HSE06+D3(BJ) run on MoOBr2Cl2 (P1) finished: conventional cell volume = 145.4 Å³, number of atoms in the cell = 6
DFT-PBEsol run on Hf2LaMg3 (P4/mmm, No. 123) finished: conventional cell volume = 139.1 Å³, number of formula units Z = 1
DFT (r2SCAN) run on LaP5 (P21/m) finished: conventional cell volume (Z = 2) = 265.4 Å³
DFT-PBE run on titanium monosulphide (TiS) (Fm-3m, No. 225) finished: conventional cell volume (8 atoms) = 122.6 Å³, volume per atom = 15.32 Å³
DFT-PBE run on Hf2NbWO8 (P1) finished: conventional cell volume = 134.9 Å³, number of formula units Z = 1
DFT (LDA) run on Ti2HfSiC4 (P3m1, No. 156) finished: conventional cell volume (8 atoms) = 100.2 Å³
PET-OMat-S (machine-learned potential) run on Zn4S2SeTe (P3m1, No. 156) finished: conventional cell volume = 186.5 Å³, number of formula units Z = 1
r²SCAN+rVV10 run on KHgRuBr6 (P312) finished: conventional cell volume = 287.1 Å³, number of formula units Z = 1
DFT-PBEsol run on Ru2NbTi (P4/mmm, No. 123) finished: conventional cell volume (4 atoms) = 58.94 Å³
DFT (r2SCAN) run on ThCl2F2 (C2/m, No. 12) finished: conventional cell volume = 416.6 Å³, number of formula units Z = 4, volume per atom = 20.83 Å³
r²SCAN+U run on WCrO3 (R-3, No. 148) finished: conventional cell volume (hexagonal axes) = 322.8 Å³, number of atoms in the cell = 30
DFT-PBE run on BaBiO2Br (Cmcm) finished: conventional cell volume = 484.0 Å³, number of atoms in the cell = 20
SevenNet-l3i5 (machine-learned potential) run on Pt4Mn (I4/m, No. 87) (remark: not the ground state) finished: conventional cell volume = 150.5 Å³, number of formula units Z = 2
DFT (r2SCAN) run on Ni2Ce3B2N3 (I4/mmm, No. 139) finished: conventional cell volume = 259.0 Å³, number of formula units Z = 2
DFT (r2SCAN) run on SnCd3 (Pmmn, No. 59) finished: conventional cell volume = 194.1 Å³, number of formula units Z = 2, volume per atom = 24.26 Å³
hybrid DFT (HSE06) run on LiCuIn2Te2Se2 (Fmm2) finished: conventional cell volume (Z = 4) = 909.8 Å³, volume per atom = 28.43 Å³
DFT-PBE run on pyrite-type SnO2 (Pa-3) finished: conventional cell volume = 138.6 Å³, number of formula units Z = 4
DFT (r2SCAN) run on CuPtHfSi2 (I-4m2, No. 119) finished: conventional cell volume = 149.2 Å³, number of formula units Z = 2
DFT-PBEsol run on Zr2BiNaO6 (R3, No. 146) finished: conventional cell volume (hexagonal axes) = 405.0 Å³, number of formula units Z = 3, volume per atom = 13.50 Å³
r²SCAN+rVV10 run on Sn4In7Sr3 (Immm, No. 71) finished: conventional cell volume (28 atoms) = 807.8 Å³, volume per atom = 28.85 Å³
AM05 run on thiospinel zinc thiochromite finished: conventional cell volume (Z = 8) = 958.7 Å³
DFT-PBEsol run on MoCs2OF5 (I4mm, No. 107) finished: conventional cell volume (18 atoms) = 375.0 Å³
DFT (LDA) run on PdMg (Pnma, No. 62) finished: conventional cell volume = 122.8 Å³, number of formula units Z = 4
DFT-PBEsol run on GaAlO3 (R3c, No. 161) finished: conventional cell volume (hexagonal axes, 30 atoms) = 273.4 Å³
DFT-PBE run on Pb4InCo4 (Fmmm, No. 69) finished: conventional cell volume = 1380 Å³, number of formula units Z = 8
r²SCAN+rVV10 run on FeCs3S3 (Cmce, No. 64) finished: conventional cell volume (Z = 8) = 1860 Å³
DFT (r2SCAN) run on Ag3Pt6Ir (P3m1, No. 156) finished: conventional cell volume = 156.7 Å³, number of formula units Z = 1
DFT (r2SCAN) run on Pt3Ge (Imma, No. 74) finished: conventional cell volume = 245.6 Å³, number of formula units Z = 4
DFT (r2SCAN) run on W2MoMnB4 (Pmm2) finished: conventional cell volume (Z = 1) = 79.44 Å³
r²SCAN+D4 run on Y2Ge2Te5 (P-3m1, No. 164) finished: conventional cell volume (9 atoms) = 281.2 Å³
WC run on K2RbCsI4 (P2/m, No. 10) finished: conventional cell volume = 370.2 Å³, number of atoms in the cell = 8, volume per atom = 46.28 Å³
r²SCAN+rVV10 run on B5C6N5 (Cm) finished: conventional cell volume (Z = 6) = 849.6 Å³